Calculated properties

Task: estimate the r²SCAN result for YSc5Zn4 (P4/mmm).
Answer: ε_2 at 3 eV excluding the intraband (Drude) term 10 and ε_2 at 5 eV excluding the intraband (Drude) term 6.1

Q: What does r2SCAN+U give for Bi2CoO6 (P321) (remark: has imaginary modes; without LO-TO splitting)?
A: The top zone-centre optical mode is 631 1/cm.

Task: estimate the r²SCAN result for Ca2Au8Zn3Ga (C222).
Answer: 5d-projected electron count per Au site in the occupied bands 9.8, mean energy of the filled gold 5d states measured from the Fermi level -4.83 eV, 3d-projected electron count per Zn site in the occupied bands 10, mean energy of the filled zinc 3d states measured from the Fermi level -7.70 eV, 4s-projected electron count per Ga site in the occupied bands 1.5 and mean energy of the filled gallium 4s states measured from the Fermi level -6.78 eV

Q: What does r²SCAN give for Gd2O2(CO3) (Ama2)?
A: The theoretical lowest direct bandgap is 4.55 eV.

Task: estimate the r²SCAN result for Sr2Zn3 (Cmce).
Answer: nearest-neighbour Zn–Zn distance 2.67 angstrom and shortest Sr–Zn bond length 3.28 angstrom

Task: estimate the r²SCAN result for La2SiO4(CN2) (P-1).
Answer: energy offset between the first and second valence bands 0.14 eV

Task: estimate the MACE-MPA-0 (machine-learned potential) result for LiBa2RuO6 (Fm-3m).
Answer: frequency of the lowest Γ-point optical mode (negative values denote imaginary frequencies) 107.2 1/cm

Q: What does r2SCAN+rVV10 give for Cd4MnSeS4 (I-4)?
A: The ΔH_f is -0.83 eV per atom.

Task: estimate the r²SCAN result for LiGaS2 (Pna21).
Answer: ΔH_f -1.19 eV per atom

Task: estimate the r2SCAN+rVV10 result for InSeBr (P21/c).
Answer: V/N 28.4 Å³ per atom

Task: estimate the r2SCAN+SOC result for AuCuSc2Te4 (I-42m).
Answer: theoretical direct band gap 0.855 eV

Q: What does r²SCAN give for Sr2CuO3 (Immm)?
A: The centroid of the Sr-projected phonon DOS is 151 1/cm, the centroid of the Cu-projected phonon DOS is 221 1/cm and the centroid of the O-projected phonon DOS is 354 1/cm.

Q: What does HSE06+D3 give for MnIn2F6 (P-1)?
A: The theoretical lowest direct bandgap is 3.90 eV, the theoretical SOC-corrected band gap is 3.65 eV, the volumetric mass density is 5.35 g/cc and the energy relative to competing phases is 22 meV atom⁻¹.

Q: What does r²SCAN give for glassy Ni–Ir–Ta–P (55 at.% Ni, 18 at.% Ir, 9 at.% Ta and 18 at.% P) (remark: a learned potential made the glass; this method failed its lab check)?
A: The thermal conductivity (electron + phonon) at 600 K is 9.44 W/m-K.

Task: estimate the r²SCAN result for Sc5YGaN7 (R3m).
Answer: theoretical direct band gap 1.441 eV

Task: estimate the HSE result for In4BPSb4 (R3m).
Answer: ΔH_f 0.21 eV per atom

Q: What does HSE give for a (100)-oriented surface of Al6PAs5 (C2) (t_film = 6.0 Å)?
A: The mean nearest-neighbor separation is 2.410 angstrom, the z_max − z_min of the slab's atomic positions is 4.416 angstrom and the closest atom–atom distance is 2.373 angstrom.

Task: estimate the GGA-PBEsol result for RbLaSe2 (R-3m).
Answer: theoretical bandgap 2.15 eV

Task: estimate the HSE result for Rb2Mg2H4ClF (I4/mmm).
Answer: reciprocal of the direction-averaged inverse hole effective mass 0.643 mₑ, modulus of rigidity (Hill average) 26.57 GPa, polycrystalline Young's modulus (Hill) 65.17 GPa, max. Γ phonon freq. (computed cell) 1060 1/cm, ν (Hill average) 0.226 and longitudinal sound velocity v_l (polycrystalline) 5.128 km/s

Task: estimate the r²SCAN result for Co8MnS8 (Fm-3m).
Answer: electric field gradient V_zz at Co -3.57 ×10²¹ V/m², EFG asymmetry parameter η at the Co site 0.54, magnitude of e²qQ/h at the Co site 36.2 MHz, highest Co NQR frequency 7.53 MHz, electric field gradient V_zz at Mn -0.17 ×10²¹ V/m² and EFG asymmetry parameter η at the Mn site 0.00

Task: estimate the r²SCAN result for Nb3Ga2C (P4132).
Answer: volume-normalised absorption cross-section of a small spherical particle in water over 400–700 nm 12 μm²/μm³ and volume-normalised absorption cross-section of a small spherical particle in water over 700–1350 nm 3.4 μm²/μm³

Task: estimate the r²SCAN result for AgInGa (F-43m).
Answer: 4s-projected electron count per Ga site in the occupied bands 1.4, mean energy of the filled gallium 4s states measured from the Fermi level -5.80 eV, 4p-projected electron count per Ga site in the occupied bands 2.1 and mean energy of the filled gallium 4p states measured from the Fermi level -3.13 eV

Task: estimate the r²SCAN result for La2MgRh4Bi3 (P-4m2).
Answer: density of electronic states at ε_F 0.53 per eV per atom

Q: What does PET-OMAD-S (machine-learned potential) give for In2Al4P3Sb3 (P3m1)?
A: The B_0 is 59 GPa.

Task: estimate the r2SCAN with HSE06 band edges result for K on the Ba site in BaCl2·H2O (Pnma) (remark: further charges may be stable).
Answer: acceptor level (0/-) above E_v 1.59 eV and acceptor level (0/-) below E_c 5.03 eV

Q: What does r2SCAN+rVV10 give for Fd-3m ZnGa2O4(100) on Fm-3m Rh(100) (remark: an idealized interface; this method failed its lab check)?
A: The relaxed-ion A/C of the interface is 0.0 m²/F and the interface contribution to EOT (relaxed ions) is 0.0 angstrom.

Task: estimate the DD-RSH-CAM with spin-orbit coupling result for hawleyite (CdS).
Answer: theoretical bandgap 2.68 eV
When it is measured, the band gap is 2.42 eV (sphalerite, 298 K).

Task: estimate the PBEsol+D3 result for Te (P3121) ([0001] axis strained uniaxially by -1%) (remark: doubtful: it relaxed to a cell whose proportions differ from the given one's by over 8%).
Answer: strain-induced change in total energy 0.604 meV atom⁻¹ and uniaxial stress (tension positive) -0.613 GPa

Q: What does r²SCAN give for Ca2LaPd4Ga2 (C2/m)?
A: The Ca 3d contribution to N(E_F) in states per eV per Ca atom is 0.28, the La 5d contribution to N(E_F) in states per eV per La atom is 0.73, the La 4f contribution to N(E_F) in states per eV per La atom is 0.097, the Pd 4d contribution to N(E_F) in states per eV per Pd atom is 0.17, the Ga 4s contribution to N(E_F) in states per eV per Ga atom is 0.049 and the Ga 4p contribution to N(E_F) in states per eV per Ga atom is 0.72.

Q: What does r²SCAN give for Sr2ZnO2Br2 (C2/m) (-0.5% biaxial strain in the (100) plane)?
A: The V/N is 21.8 Å³ per atom.

Task: estimate the r2SCAN+rVV10 result for TiNbSe4 (P2/m).
Answer: overall nucleus-to-nucleus thickness of the 2D sheet 3.21 angstrom, strain ε of the layer when freed from the bulk 0.0 %, interlayer spacing in the crystal 6.37 angstrom and minimum interatomic separation between neighbouring layers 3.74 angstrom

Task: estimate the r²SCAN result for La2Ni3CuGe4 (P-4m2).
Answer: La 5d contribution to N(E_F) in states per eV per La atom 0.56, La 4f contribution to N(E_F) in states per eV per La atom 0.084, Ni 3d contribution to N(E_F) in states per eV per Ni atom 0.53, Cu 3d contribution to N(E_F) in states per eV per Cu atom 0.13, Ge 4s contribution to N(E_F) in states per eV per Ge atom 0.041 and Ge 4p contribution to N(E_F) in states per eV per Ge atom 0.33